{"compound": "orthorhombic TaAu3", "space_group": "Pmmn", "method": "MACE-MPA-0 (machine-learned potential)", "unit cell volume [Å³]": 139.3, "number of atoms in the cell": 8}
{"compound": "diindium pentatelluride(I)", "method": "r2SCAN+D3(BJ)", "unit cell volume (Z = 4) [Å³]": 986.9}
{"compound": "rhombohedral LaVI6", "space_group": "R3", "method": "r2SCAN+rVV10", "unit cell volume (hexagonal axes, Z = 3) [Å³]": 971.5, "volume per atom [Å³]": 40.48}
{"compound": "trigonal HfSnS4", "space_group": "P-3m1", "method": "PET-OMat-S+D3(BJ) (machine-learned potential)", "unit cell volume (Z = 4) [Å³]": 530.2}
{"compound": "tetragonal Hf2ZnGeSi2Se", "space_group": "P4/nmm", "method": "r2SCAN", "unit cell volume (Z = 2) [Å³]": 239.5}
{"compound": "monoclinic KNiSnO4", "space_group": "P2", "method": "r2SCAN", "unit cell volume (14 atoms) [Å³]": 203.8}
{"compound": "rhombohedral ZnAlPS", "space_group": "R3m", "method": "r2SCAN", "unit cell volume (hexagonal axes, 12 atoms) [Å³]": 240.4, "volume per atom [Å³]": 20.04}
{"compound": "orthorhombic Rb2CuSb", "space_group": "Cmcm", "method": "r2SCAN+rVV10", "unit cell volume (Z = 4) [Å³]": 563.5, "volume per atom [Å³]": 35.22}
{"compound": "rhombohedral IrMoO6", "space_group": "R-3", "method": "r2SCAN+U", "unit cell volume (hexagonal axes, 24 atoms) [Å³]": 305.8}
{"compound": "cubic TiRuRhAl", "space_group": "F-43m", "method": "r2SCAN", "unit cell volume (Z = 4) [Å³]": 221.1, "volume per atom [Å³]": 13.82}
{"compound": "triclinic BaGa2SnSe6", "space_group": "P1", "method": "r2SCAN+rVV10", "unit cell volume (Z = 2) [Å³]": 553.8}
{"compound": "tetragonal MgScZr2N", "space_group": "P4/mmm", "method": "r2SCAN", "unit cell volume [Å³]": 91.61, "number of atoms in the cell": 5}
{"compound": "rhombohedral CsKBr2", "space_group": "R-3m", "method": "HSE12", "unit cell volume (hexagonal axes, 12 atoms) [Å³]": 513.5}
{"compound": "Hf2TiPt9", "space_group": "P-3m1", "method": "r2SCAN", "unit cell volume (12 atoms) [Å³]": 189.1}
{"compound": "B2 VMn", "method": "PET-OMat-S (machine-learned potential)", "unit cell volume (2 atoms) [Å³]": 23.71}
{"compound": "PtAg3", "space_group": "Cmmm", "method": "PET-MAD-S 1.6 (machine-learned potential)", "unit cell volume [Å³]": 133.4, "number of atoms in the cell": 8}